amorphous LaAlO3, F on O's site, mean over sites by HSE06 hybrid DFT (remark: this method failed its lab check; a learned potential made the glass; only 2 of 6 sites gave a value) → defect U_eff, charge state 0 -0.39 eV
non-crystalline YO (atomic ratio Y:O = 40:60), H interstitial defect, site-averaged by HSE06 hybrid DFT (remark: this method failed its lab check; a learned potential made the glass) → defect U_eff, charge state 0 -2.56 eV
non-crystalline AlN (atomic ratio Al:N = 50:50), Cu interstitial defect, site-averaged by HSE06 hybrid DFT (remark: this method failed its lab check in oxides; a learned potential made the glass; only 3 of 6 sites gave a value) → defect U_eff, charge state +1 2.30 eV, defect U_eff, charge state 0 -0.23 eV
amorphous SnO2, Cu on Sn's site, mean over sites by HSE06 hybrid DFT (remark: this method failed its lab check; a learned potential made the glass; only 3 of 6 sites gave a value) → defect U_eff, charge state -2 2.44 eV
non-crystalline AlSiO (atomic ratio Al:Si:O = 25:12.5:62.5), substitutional As impurity at the Al site, site-averaged by HSE06 hybrid DFT (remark: this method failed its lab check; a learned potential made the glass; HSE06 spreads holes too much in silica) → defect U_eff, charge state +1 -0.71 eV, defect U_eff, charge state 0 3.00 eV
non-crystalline AlHfO (atomic ratio Al:Hf:O = 25:12.5:62.5), substitutional Co impurity at the Hf site, site-averaged by HSE06 hybrid DFT (remark: this method failed its lab check; a learned potential made the glass) → defect U_eff, charge state -2 3.24 eV
non-crystalline LaHfO (atomic ratio La:Hf:O = 18.2:18.2:63.6), electrons trapped by the film itself, site-averaged by HSE06 hybrid DFT (remark: this method failed its lab check; a learned potential made the glass) → defect U_eff, charge state -1 0.16 eV
non-crystalline SiO (atomic ratio Si:O = 33.3:66.7), substitutional Cr impurity at the Si site, site-averaged by HSE06 hybrid DFT (remark: this method failed its lab check; a learned potential made the glass; HSE06 spreads holes too much in silica) → defect U_eff, charge state +1 1.92 eV, defect U_eff, charge state 0 2.87 eV, defect U_eff, charge state -1 2.74 eV
non-crystalline ZnSnO (atomic ratio Zn:Sn:O = 20:20:60), substitutional C impurity at the O site, site-averaged by HSE06 hybrid DFT (remark: this method failed its lab check; a learned potential made the glass; only 2 of 6 sites gave a value) → defect U_eff, charge state +1 -0.50 eV
non-crystalline TaO (atomic ratio Ta:O = 28.6:71.4), substitutional Te impurity at the Ta site, site-averaged by HSE06 hybrid DFT (remark: this method failed its lab check; a learned potential made the glass) → defect U_eff, charge state 0 -1.26 eV
non-crystalline SrTiO (atomic ratio Sr:Ti:O = 20:20:60), substitutional N impurity at the O site, site-averaged by HSE06 hybrid DFT (remark: this method failed its lab check; a learned potential made the glass) → defect U_eff, charge state 0 -0.58 eV
non-crystalline GaO (atomic ratio Ga:O = 40:60), substitutional F impurity at the O site, site-averaged by HSE06 hybrid DFT (remark: this method failed its lab check; a learned potential made the glass; only 2 of 6 sites gave a value) → defect U_eff, charge state 0 -1.10 eV
amorphous ZrO2, C on O's site, mean over sites by HSE06 hybrid DFT (remark: this method failed its lab check; a learned potential made the glass) → defect U_eff, charge state +1 0.09 eV, defect U_eff, charge state 0 0.25 eV, defect U_eff, charge state -1 -0.47 eV
non-crystalline ScO (atomic ratio Sc:O = 40:60), substitutional Hf impurity at the Sc site, site-averaged by HSE06 hybrid DFT (remark: this method failed its lab check; a learned potential made the glass; only 3 of 6 sites gave a value) → defect U_eff, charge state 0 -0.19 eV